Simulation summary

| crystal | symmetry | theory | remark | result |
|---|---|---|---|---|
| Ag2ZnSnS2Te2 | Aem2 | DFT-PBEsol | - | unit cell volume (32 atoms) 846.2 Å³ |
| Pb6SiO8 | F-43m | DFT (LDA) | - | unit cell volume (60 atoms) 1134 Å³; volume per atom 18.90 Å³ |
| LuPtSi2 | Cmcm, No. 63 | DFT (r2SCAN) | - | cell volume 277.6 Å³; number of atoms in the cell 16 |
| Pb2CdI6 | P-3m1, No. 164 | r2SCAN+rVV10 | - | unit cell volume (9 atoms) 359.1 Å³ |
| CsRb3HFBr2 | Pm, No. 6 | DFT (r2SCAN) | - | unit cell volume (8 atoms) 270.4 Å³; volume per atom 33.80 Å³ |
| Cs2TiGe3O9 | R32, No. 155 | r2SCAN+rVV10 | - | volume of the conventional unit cell (hexagonal axes) 1548 Å³; number of formula units Z 6; volume per atom 17.20 Å³ |
| cesium hexaiodostannate(IV) double perovskite | - | DFT (LDA) | - | volume of the conventional unit cell (36 atoms) 1398 Å³ |
| K6AsBi | P-6m2 | DFT (r2SCAN) | - | cell volume V (Z = 1) 330.1 Å³ |
| SrAuH3 | R3m | DFT (LDA) | doubtful: it relaxed to a cell whose proportions differ from the given one's by over 8% | cell volume (hexagonal axes) 193.3 Å³; number of formula units Z 3 |
| Na2CeTiCl8 | P2/m, No. 10 | r2SCAN+U+rVV10 | - | volume of the unit cell 310.7 Å³; number of atoms in the cell 12 |
| carborundum | P63/mmc, No. 194 | DFT-PBEsol | - | volume of the conventional unit cell 87.42 Å³; number of atoms in the cell 8 |
| Ru3Zn | P-6m2 | DFT (r2SCAN) | - | volume of the conventional unit cell (Z = 1) 54.32 Å³; volume per atom 13.58 Å³ |
| VBO4 | I-4, No. 82 | hybrid DFT (HSE06) | - | unit cell volume (Z = 2) 175.1 Å³ |
| TlBiSTe | R3m | optPBE-vdW | - | cell volume V (hexagonal axes, 12 atoms) 389.3 Å³ |
| V2Ga | Cmcm, No. 63 | r2SCAN+D3(BJ)-ATM | - | cell volume (Z = 4) 161.3 Å³; volume per atom 13.44 Å³ |
| Sc2NiCuC | P4/mmm, No. 123 | DFT (r2SCAN) | - | unit-cell volume (Z = 1) 73.75 Å³ |